First-principles data

TaWSi (P-62m) by r2SCAN -> magnetic moment per atom 0.00 μ_B/atom